YCmS3 (space group Cmcm, #63) by r2SCAN → unit-cell volume (20 atoms) 469.4 Å³
CuMnO6Sr2 (space group Fm-3m, #225) by r2SCAN → unit-cell volume 454.4 Å³, number of atoms in the cell 40
Cu2Nb2O7 (space group C2/m, #12) by r2SCAN → unit-cell volume 296.2 Å³, number of atoms in the cell 22, volume per atom 13.46 Å³
CNi2Sc4 (space group Fd-3m, #227) by PBEsol → unit-cell volume (112 atoms) 1754 Å³, volume per atom 15.66 Å³
GaHfPd2 (space group Fm-3m, #225) by HSE06+D3 → unit-cell volume (Z = 4) 249.0 Å³
Sc2GaPO7 (space group Cm) by LDA → unit-cell volume (Z = 2) 257.6 Å³, volume per atom 11.71 Å³
AlGaNP (space group P3m1, #156) by PET-OMat-S (machine-learned potential) → unit-cell volume 61.76 Å³, number of formula units Z 1
Mo2V3Co (space group R-3m) by AM05 → unit-cell volume (hexagonal axes, Z = 3) 239.0 Å³
Hf4Zn2O (space group C2/m) by r2SCAN → unit-cell volume (14 atoms) 234.1 Å³
B1 MgS by SevenNet-0 (machine-learned potential) → unit-cell volume (Z = 4) 142.5 Å³
BrCl2Na3 (space group I4/mmm, #139) by r2SCAN → unit-cell volume 279.1 Å³, number of atoms in the cell 12, volume per atom 23.26 Å³
D022 Al3Ta by EAM (force field) → unit-cell volume (Z = 2) 134.7 Å³, volume per atom 16.84 Å³